Simulation summary

According to DFT (r2SCAN), SrGa3 [P63/mmc] has a Sr-4d N(E_F) per eV per Sr atom of 0.58, a Ga-4s N(E_F) per eV per Ga atom of 0.040 and a Ga-4p N(E_F) per eV per Ga atom of 0.39.
At the DFT (r2SCAN) level, ScGeSi [Cmcm] shows a Sc-3d N(E_F) per eV per Sc atom of 0.48, a Ge-4s N(E_F) per eV per Ge atom of 0.028, a Ge-4p N(E_F) per eV per Ge atom of 0.29 and a Si-3p N(E_F) per eV per Si atom of 0.17.